Computed values

| compound | space group | functional | remark | calculated least direct gap [eV] |
|---|---|---|---|---|
| Nd2O2(O2) | C2/m | hybrid DFT (HSE06) | 4f levels left out | 5.48 |